First-principles data

LAK gives Cd3HgSSe3 in Amm2 a unit-cell volume of 476.0 Å³ and a number of formula units Z of 2.